Compound & Symmetry & Functional & Enthalpy of formation [eV per atom] \\
\hline
Yb2SbH & P4/nmm & r2SCAN+rVV10 & -1.1 \\